{"formula": "cubic CaTiO3", "sg": "Pm-3m", "xc": "Meep, on r2SCAN with the gap of HSE06", "metalens zone efficiency at 633 nm [%]": 43}